BaCaCdSb2 (Cmc21), (100) surface, 7.1 Å film / WC / conduction band minimum below the vacuum level 3.07 eV
BeZnS2, (010) film, about 7 Å thick ({110} on the underlying cubic axes), with Se for the outermost S / DFT (PBEsol) / conduction band minimum below the vacuum level 3.29 eV
Y2ZrS5 (Pnma, No. 62), (001) facet, S-terminated, with 3 S beneath, from the bulk band edges / DFT (r2SCAN) / conduction band minimum below the vacuum level 4.72 eV
AgCuTiTe3 (C2/m), (010) surface, ending in AgCuTiTe3 over AgCuTiTe3, from the bulk band edges / r2SCAN+rVV10 / conduction band minimum below the vacuum level 4.96 eV
TiVO3 (R-3, No. 148), (01-12) facet, O-terminated, with O and TiV beneath, from the bulk band edges / hybrid DFT (HSE06) / conduction band minimum below the vacuum level 2.56 eV
corundum-type In2O3 (R-3c, No. 167), (0001) facet, 9.7 Å film / DFT (PBEsol) / conduction band minimum below the vacuum level 5.17 eV [experimental value: In2O3 (Ia-3): surface electron affinity 4.5 eV]
Na2ThAs2 (P-3m1, No. 164), (10-11) facet, 6.9 Å film / HISS / conduction band minimum below the vacuum level 2.54 eV
johachidolite (CaAlB3O7), (010) facet, BO-terminated, with 2 O beneath, from the bulk band edges / DFT (r2SCAN) / conduction band minimum below the vacuum level 2.59 eV
SrCu2O3 (Cmmm, No. 65), (111) facet, O-terminated, with Cu beneath, from the bulk band edges / DFT (r2SCAN) / conduction band minimum below the vacuum level 3.61 eV
Cs3(B12H12)Cl (R-3m), (10-11) surface, ending in half a plane of Cs2Cl over H, from the bulk band edges / DFT (r2SCAN) / conduction band minimum below the vacuum level 0.18 eV
ordered GaP0.5Sb0.5 (I-42d, No. 122), (110) facet, 12.3 Å film / r2SCAN+D3(BJ) / conduction band minimum below the vacuum level 4.03 eV
WMoS3Se, sheet, -1% uniaxial strain in its plane, at right angles to a shortest lattice vector / revTPSS (remark: doubtful) / conduction band minimum below the vacuum level 4.17 eV
Ba2V2O7 (C2/m), (110) surface, 18.5 Å film / r2SCAN+rVV10 / conduction band minimum below the vacuum level 2.18 eV
PbBi4Te7 (P-3m1, No. 164), (0001) facet, Te-terminated, with Bi, Te and Pb beneath, from the bulk band edges / r2SCAN+rVV10 / conduction band minimum below the vacuum level 4.46 eV
α-Mg2V2O7 (P21/c), (10-1) surface, ending in O over O, O and MgV, from the bulk band edges / hybrid DFT (HSE06) / conduction band minimum below the vacuum level 4.24 eV
BaMg2O3 (Immm, No. 71), (100) facet, 5.3 Å film / hybrid DFT (HSE06) / conduction band minimum below the vacuum level 1.75 eV
SrTm2O4 (Pnma, No. 62), (100) facet, terminated by half a layer of Sr, with O beneath, from the bulk band edges / DFT (r2SCAN) (remark: 4f levels left out) / conduction band minimum below the vacuum level -0.74 eV
α-PbO2-type MgF2, (001) facet, F-terminated, with Mg beneath, from the bulk band edges / hybrid DFT (HSE06) / conduction band minimum below the vacuum level 1.26 eV
delafossite KCeS2, (10-14) facet, S-terminated, with KCe beneath, from the bulk band edges / r2SCAN+rVV10 / conduction band minimum below the vacuum level 2.28 eV
LaNb3O9 (P2_1/m, No. 11), (10-2) facet, terminated by 2 O, with 2 O and LaO beneath, from the bulk band edges / DFT (r2SCAN) / conduction band minimum below the vacuum level 4.57 eV
ordered Mg0.25Cd0.25Zn0.5Te (I-42m, No. 121), (102) facet, MgCdZn2Te4-terminated, with MgCdZn2Te4 beneath, from the bulk band edges / r2SCAN+rVV10 / conduction band minimum below the vacuum level 3.77 eV
baddeleyite-type NbON (P21/c), (100) surface, ending in O over Nb, from the bulk band edges / DFT (r2SCAN) / conduction band minimum below the vacuum level 5.20 eV
LaTmO3 (Pnma, No. 62), (010) facet, terminated by half a layer of LaO, with O beneath, from the bulk band edges / hybrid DFT (HSE06) (remark: 4f levels left out) / conduction band minimum below the vacuum level -1.72 eV
Pt3S2Te3Se, 2D sheet / DFT (r2SCAN) (remark: doubtful) / conduction band minimum below the vacuum level 4.55 eV
RbHgBr3 (C2/m, No. 12), (001) facet, 20.4 Å film / DFT-LDA / conduction band minimum below the vacuum level 3.96 eV
LiScSi2O6 pyroxene (C2/c, No. 15), (100) facet, terminated by half a layer of O, with O, Si, half a layer of O and LiSc beneath, from the bulk band edges / hybrid DFT (HSE06) / conduction band minimum below the vacuum level 2.24 eV
Sr2Al6O11 (Pnnm), (010) surface, ending in SrO2 over Sr, from the bulk band edges / hybrid DFT (HSE06) / conduction band minimum below the vacuum level -0.45 eV
SrAc2S2H4 (I4/mmm, No. 139), (100) facet, 4.2 Å film / HSEsol / conduction band minimum below the vacuum level 1.69 eV
Sb2S2Te (R-3m, No. 166), 2D sheet, 1 layer / rMS-RPBEl / conduction band minimum below the vacuum level 4.58 eV
Ca7CuPt2O12 (C2, No. 5), (001) facet, Ca-terminated, with O beneath, from the bulk band edges / hybrid DFT (HSE06) / conduction band minimum below the vacuum level 1.77 eV
antifluorite K2PtCl6 (Fm-3m, No. 225), (111) facet, KCl3-terminated, with Pt beneath, from the bulk band edges / hybrid DFT (HSE06) / conduction band minimum below the vacuum level 4.65 eV
ramsdellite TiO2, (100) facet, O-terminated, with Ti beneath, from the bulk band edges / hybrid DFT (HSE06) / conduction band minimum below the vacuum level 4.83 eV [experimental value: TiO2 (rutile, P42/mnm): surface electron affinity 4 eV (single crystal, vacuum-reduced n-type, derived using Au work function 4.9 eV, Au Schottky barrier height)]